DFT results

formula  symmetry  method  result
VInO4  F-43m  PBEsol+U  unit cell volume 645.5 Å³; number of atoms in the cell 24
Ti3ScAs2  I4mm  r2SCAN  unit-cell volume 202.6 Å³; number of formula units Z 2